Computed values

Ba3CaS4 (P4/mmm) | DD-RSH-CAM | calculated smallest direct gap: 3.805 eV
H₂S₂Sr, two-dimensional (2D) nanosheet, parallel bilayer, H-on-Sr stacking | HSE06+D3 | calculated smallest direct gap: 4.863 eV | binding energy of the two layers: 0.131 J/m²
Bi₃Ge₂Mg₂P (#5), shear strain of +2.25% between the [001] and [010] directions | HSE (remark: doubtful: the gap is so narrow that the bands may be crossed or inverted) | calculated smallest direct gap: 0.178 eV
KICl2 (R-3m) | HSE | calculated smallest direct gap: 3.692 eV | hole mass (harmonic mean over directions): 1.436 m_e